Calculated properties

## tetragonal Al6PAs3Sb2 (space group No. 115)
PET-OMat-S (machine-learned potential) results
lowest zone-center optical phonon frequency (negative if imaginary): 52.17 cm^-1
directionally averaged lattice thermal conductivity κL at 300 K: 27.64 W/m·K
300 K lattice thermal conductivity (LTC) transverse to the c axis: 32.09 W/m·K
κL,c(300 K): 18.75 W/m·K
Tr(κL)/3 at 300 K with zero isotopic mass variance: 27.99 W/m·K

## ZrTaMo2 (space group Fm-3m)
MACE-MPA-0 (machine-learned potential) results
lowest zone-center optical phonon frequency (negative if imaginary): 140.6 cm^-1